Calculated properties

tetragonal titanium disulphide (TiS₂) (P4₂/mnm, #136) by DFT-LDA → unit cell volume 110.1 Å³, number of atoms in the cell 6